DFT results

Task: estimate the strained cells' levels (r2SCAN, without spin-orbit coupling) result for Bi1 Ca1 O3 [R3, No. 146].
Answer: deformation potential constant E_1 for electrons 3.6 eV